{"compound": "Ag1 Ge1 Sn1", "space_group": "No. 216", "method": "hybrid DFT (HSE06)", "unit cell volume [Å³]": 277.0, "number of formula units Z": 4}